First-principles data

VO [Pmmn], temperature: 300, mass of: O, mass: 162.0
functional: Boltzmann equation in r2SCAN+U, with O's mass set to 162
average phonon linewidth-to-frequency ratio at 300 K from the r2SCAN+U Boltzmann transport equation with the mass of one element modified: 0.99 %
fraction of κ_L due to wave-like tunneling at 300 K from the r2SCAN+U Boltzmann transport equation with one element's atomic mass altered: 0.36 %
4ph share of the total scattering rate of heat-carrying phonons at 300 K (r2SCAN+U phonon BTE, mass substitution on one element): 6.5 %
phonon MFP at 50% κ_L accumulation at 300 K from the r2SCAN+U BTE with the atomic mass of one element modified: 69.6 nm